{"formula": "In2ZrF6", "sg": "P-3m1", "xc": "LDA", "unit cell volume [Å³]": 145.9, "number of atoms in the cell": 9, "volume per atom [Å³]": 16.21}
{"formula": "G-phase Zr6Co16Ge7", "xc": "r2SCAN", "unit cell volume (116 atoms) [Å³]": 1550}
{"formula": "PbTiS3", "sg": "P4mm", "xc": "LDA", "remark": "doubtful: it relaxed to a cell whose proportions differ from the given one's by over 8%", "unit cell volume (5 atoms) [Å³]": 106.9}
{"formula": "Ca2NiAu", "sg": "Pmmn, No. 59", "xc": "r2SCAN", "unit cell volume [Å³]": 187.8, "number of atoms in the cell": 8, "volume per atom [Å³]": 23.47}
{"formula": "Ti2MnIn", "sg": "P4/mmm", "xc": "LDA", "unit cell volume (Z = 1) [Å³]": 60.23}
{"formula": "PbHgSSe", "sg": "P3m1", "xc": "LDA", "unit cell volume (Z = 1) [Å³]": 107.1}
{"formula": "BaMo2O2(P2O7)2", "sg": "P21/c", "xc": "r2SCAN+U", "unit cell volume [Å³]": 614.1, "number of atoms in the cell": 46}
{"formula": "TaWMo3S10", "sg": "Cm, No. 8", "xc": "r2SCAN+D3(BJ)", "unit cell volume [Å³]": 540.7, "number of formula units Z": 2}
{"formula": "MgIr4", "sg": "I4/m, No. 87", "xc": "r2SCAN", "unit cell volume [Å³]": 144.1, "number of formula units Z": 2}
{"formula": "KLiZnSbP", "sg": "P4/nmm", "xc": "rev-vdW-DF2", "unit cell volume [Å³]": 217.9, "number of formula units Z": 2}
{"formula": "Cu4Pt", "sg": "C2/m, No. 12", "xc": "PBEsol", "remark": "doubtful: it relaxed to a cell whose proportions differ from the given one's by over 8%", "unit cell volume (Z = 2) [Å³]": 121.6}
{"formula": "Ca3CdCr8O16", "sg": "Pmm2, No. 25", "xc": "r2SCAN+U", "unit cell volume [Å³]": 326.5, "number of atoms in the cell": 28}
{"formula": "Hg2SnGeAsP3", "sg": "P1, No. 1", "xc": "r2SCAN", "unit cell volume [Å³]": 196.9, "number of formula units Z": 1}
{"formula": "SrBi2O6", "sg": "P-31m, No. 162", "xc": "r2SCAN+rVV10", "unit cell volume [Å³]": 142.0, "number of formula units Z": 1, "volume per atom [Å³]": 15.78}
{"formula": "Pb4SnSSe4", "sg": "R3m", "xc": "revPBE0", "unit cell volume (hexagonal axes) [Å³]": 869.2, "number of atoms in the cell": 30}
{"formula": "MoRu4Al3", "sg": "Cmmm, No. 65", "xc": "r2SCAN", "unit cell volume (Z = 4) [Å³]": 437.1, "volume per atom [Å³]": 13.66}